{"formula": "GaAlP2", "sg": "R3m", "xc": "PBE", "unit cell volume (hexagonal axes) [Å³]": 500.6, "number of formula units Z": 6}
{"formula": "MgZnO2", "sg": "Fd-3m", "xc": "LDA", "cell volume V [Å³]": 589.9, "number of formula units Z": 16, "volume per atom [Å³]": 9.218}
{"formula": "MgZrO3", "sg": "Imma", "xc": "PBEsol", "volume of the conventional unit cell (20 atoms) [Å³]": 235.2}
{"formula": "Zn4Sn4AsP5Sb2", "sg": "P1", "xc": "PBEsol", "unit cell volume [Å³]": 393.4, "number of atoms in the cell": 16, "volume per atom [Å³]": 24.59}